First-principles data

Sr3Ni2PuO9 (P-3m1)
functional: r2SCAN+U
size of the spin moment per nickel atom with spin-orbit interaction included: 1.43 Bohr magnetons
size of the spin moment per plutonium atom with spin-orbit interaction included: 1.36 Bohr magnetons
total spin moment (SOC included): 3.93 μB per formula unit

Co5GaAl2B2 (P4/mbm)
functional: DFT (r2SCAN)
N(E_F): 0.15 per eV per atom

TaS5 (P21/m), hole carriers
functional: HSE06+SOC
Seebeck coefficient α for a doping density of 1e+18/cm³ at 900 K: -15 μV K⁻¹
Seebeck coefficient α for a doping density of 1e+19/cm³ at 900 K: -15 μV K⁻¹
Seebeck coefficient α for a doping density of 1e+20/cm³ at 900 K: -16 μV K⁻¹
Seebeck coefficient α for a doping density of 1e+21/cm³ at 900 K: -19 μV K⁻¹

C5H3ClCuN2O2 (Pc)
functional: r2SCAN+rVV10
E_exfol: 18.8 meV/Å²
E_exf: 21 meV atom⁻¹
IE (monolayer): 6.36 eV
monolayer electron affinity: 4.75 eV

YAlO3(100) with a Si(110) overlayer, lattice match 2
functional: r2SCAN+rVV10 with HSE06 band edges
band offset VBM(Si) − VBM(YAlO3): 4.83 eV
band offset CBM(Si) − CBM(YAlO3): -1.41 eV

Ca2MnTaO6 (P-1)
functional: r2SCAN+U
C44: 80.1 GPa
C55: 87.9 GPa
C66: 96.5 GPa
C14: -6.5 GPa
C15: -5.5 GPa
C16: 1.4 GPa

WC(10-11) deposited on Hf5Al3N(10-10)
functional: r2SCAN+rVV10
separation work: 3.92 J m-2
minimum interfacial distance: 2.06 Å
V_CPD: -0.536 eV

CrCoAl5 (P4/mmm)
functional: r2SCAN+SOC
MCA constant: -0.099 MJ/m³
anisotropy energy E_ani: -0.064 meV per magnetic atom
spin magnetization μ₀M: 0.38 T

Nb2Te4O13 (P-1)
functional: DFT (r2SCAN)
niobium 4d occupation number per atom: 2.5
occupied Nb 4d band centre relative to the VBM: -4.07 eV
tellurium 5s occupation number per atom: 1.4
occupied Te 5s band centre relative to the VBM: -8.02 eV
tellurium 5p occupation number per atom: 1.8
occupied Te 5p band centre relative to the VBM: -4.42 eV

amorphous Al37Sr30B27Si6 oxide
functional: DFT (r2SCAN)
remark: a learned potential made the glass
static relative permittivity: 8.287

Ge2B2O5 (P1), temp. 300 K
functional: DFT (r2SCAN)
κ_L: 2.7 W m-1 K-1
lattice contribution to thermal conductivity in the isotopically pure limit: 2.7 W m-1 K-1
lattice thermal conductivity of a polycrystal with 100 nm grains: 1.8 W m-1 K-1
thermal diffusivity due to phonons: 1.3 mm²/s
isochoric heat capacity per unit volume: 2.12 MJ/(m³ K)
heat-capacity-weighted relative anharmonic linewidth (% of phonon frequency): 2.3

K2ZnSe2 (Ibam)
functional: r2SCAN+rVV10 shifted to the HSE06 gap
direct absorption onset at α = 1 μm⁻¹: 3.33 eV
calculated onset–gap separation (E_onset − E_gap): 0.03 eV
direct absorption onset at α = 10 μm⁻¹: 4.12 eV
direct optical absorption coefficient α at λ = 589 nm: 0.00 per μm
ideal solar cell efficiency η (thickness L = 0.5 μm, direct absorption): 2.1 %